{"formula": "BaCu4S4", "sg": "I4/m, #87", "case": "(2 1 1)-oriented surface", "xc": "DFT (r2SCAN)", "work function [eV]": 4.6}
{"formula": "elpasolite (K2NaAlF6)", "xc": "DFT (PBEsol)", "lowest optical phonon at the zone centre (negative if imaginary) [cm⁻¹]": 33.51}
{"formula": "BaCu9Ge4", "sg": "I4/mcm, #140", "xc": "DFT (r2SCAN)", "width of hyperbolic range [eV]": 0.00, "mean interband ε2 from 800 to 2500 nm": 45}
{"formula": "C6Al2Cl10N2S4", "sg": "P-1", "case": "at 4.5 GPa", "xc": "r2SCAN+D3(BJ)", "electron effective mass [electron masses]": 1.74}